{"formula": "BaMg₂FeH₆", "sg": "P-3m1, no. 164", "xc": "r²SCAN", "cell volume (10 atoms) [Å³]": 123.3, "volume per atom [Å³]": 12.33}
{"formula": "HfTi₂TaO₈", "sg": "Pm, no. 6", "xc": "MACE-MPA-0 (machine-learned potential)", "cell volume [Å³]": 139.8, "number of formula units Z": 1}
{"formula": "alpha′-NaV₂O₅", "xc": "PBE0", "cell volume [Å³]": 200.5, "number of formula units Z": 2}
{"formula": "Rb₇KH₂Cl₂Br₄", "sg": "Cm, no. 8", "xc": "GGA-PBEsol", "cell volume (32 atoms) [Å³]": 1126}
{"formula": "PbWS₂Se₂", "sg": "P-3m1, no. 164", "xc": "r2SCAN+rVV10", "cell volume (Z = 1) [Å³]": 135.1, "volume per atom [Å³]": 22.51}
{"formula": "ZrTaN", "sg": "P4/nmm", "xc": "HSE", "cell volume (Z = 2) [Å³]": 86.17}
{"formula": "Zr₂PdZn", "sg": "I4/mmm, no. 139", "xc": "r²SCAN", "cell volume (Z = 2) [Å³]": 146.1, "volume per atom [Å³]": 18.26}
{"formula": "BaCa₂As₂", "sg": "Cmc2₁, no. 36", "xc": "GGA-PBEsol", "cell volume [Å³]": 603.0, "number of atoms in the cell": 20}
{"formula": "Cd₅Zn₃S₄Se₄", "sg": "Cm, no. 8", "xc": "PET-MAD-S 1.6 (machine-learned potential)", "cell volume [Å³]": 791.4, "number of formula units Z": 2}
{"formula": "TaNb₃N₄", "sg": "C2, no. 5", "xc": "GGA-PBE", "cell volume [Å³]": 175.2, "number of atoms in the cell": 16}
{"formula": "C11b WSi₂", "xc": "AM05", "cell volume [Å³]": 79.73, "number of atoms in the cell": 6}
{"formula": "Mg₂GeO₄", "sg": "Imma, no. 74", "xc": "rigid-ion Morse (force field)", "cell volume [Å³]": 590.8, "number of formula units Z": 8}
{"formula": "LiI", "sg": "Fm-3m, no. 225", "xc": "r²SCAN", "cell volume (8 atoms) [Å³]": 218.1}
{"formula": "BaMoAs₂O₈", "sg": "C2/m, no. 12", "xc": "SevenNet-l3i5 (machine-learned potential)", "cell volume [Å³]": 386.9, "number of formula units Z": 2}
{"formula": "NiInF5", "sg": "Cmcm", "xc": "PBE+U", "cell volume (28 atoms) [Å³]": 416.4}
{"formula": "Ta₂WSn", "sg": "P4/nmm, no. 129", "xc": "r²SCAN", "cell volume (8 atoms) [Å³]": 149.3}
{"formula": "NaGdVO₄", "sg": "Pbcm, no. 57", "xc": "PBE+U", "cell volume (Z = 4) [Å³]": 358.4, "volume per atom [Å³]": 12.80}
{"formula": "Mg(BrO₃)₂", "sg": "P2₁, no. 4", "xc": "r²SCAN", "cell volume [Å³]": 261.5, "number of atoms in the cell": 18}
{"formula": "YAlO₃", "sg": "Imma, no. 74", "xc": "optB88-vdW", "cell volume [Å³]": 205.4, "number of formula units Z": 4, "volume per atom [Å³]": 10.27}
{"formula": "ScRh₂Ge₂", "sg": "I4/mmm, no. 139", "xc": "r²SCAN", "cell volume (10 atoms) [Å³]": 165.7, "volume per atom [Å³]": 16.57}
{"formula": "La₂ZrO₅", "sg": "Pnma, no. 62", "xc": "r²SCAN", "cell volume [Å³]": 528.3, "number of atoms in the cell": 32}
{"formula": "Hf₂InC MAX phase", "xc": "GGA-PBE", "cell volume (8 atoms) [Å³]": 142.4}
{"formula": "Pb2Hg2SSe3", "sg": "R3m", "xc": "GGA-PBEsol", "cell volume (hexagonal axes) [Å³]": 765.9, "number of formula units Z": 3}
{"formula": "PbIn₄P₄Se", "sg": "R3m, no. 160", "xc": "GGA-PBEsol", "cell volume (hexagonal axes) [Å³]": 826.3, "number of formula units Z": 3}
{"formula": "TiCo₂Al₃", "sg": "P-3m1, no. 164", "xc": "GGA-PBE", "cell volume (6 atoms) [Å³]": 82.74, "volume per atom [Å³]": 13.79}
{"formula": "CsGaCl₃", "sg": "Pm-3m, no. 221", "xc": "r²SCAN", "cell volume [Å³]": 136.2, "number of formula units Z": 1}
{"formula": "Hf₃Ge₂", "sg": "P4/mbm, no. 127", "xc": "PET-MAD-S 1.6 (machine-learned potential)", "cell volume (10 atoms) [Å³]": 186.6}
{"formula": "K2ThV2O8", "sg": "R-3m", "xc": "GGA-PBEsol", "cell volume (hexagonal axes) [Å³]": 575.2, "number of atoms in the cell": 39}
{"formula": "Ni₂C", "sg": "P4₂/mnm, no. 136", "xc": "r²SCAN", "cell volume [Å³]": 57.02, "number of atoms in the cell": 6}
{"formula": "PdF₂", "sg": "Fm-3m, no. 225", "xc": "rSCAN", "cell volume (12 atoms) [Å³]": 145.7}
{"formula": "YMoO₄", "sg": "I4₁/amd, no. 141", "xc": "r²SCAN", "cell volume [Å³]": 342.7, "number of atoms in the cell": 24}
{"formula": "Rb₂VO₃", "sg": "Cmce, no. 64", "xc": "r2SCAN+U", "cell volume [Å³]": 934.1, "number of atoms in the cell": 48}